DFT results

Crystal	Space group	Functional	Result
Sr2InTaO6	P21/c	r2SCAN+rVV10	unit cell volume 266.0 Å³; number of formula units Z 2
monoclinic Ge3Si3N8	C2	GGA-PBEsol	unit cell volume (28 atoms) 292.0 Å³; volume per atom 10.43 Å³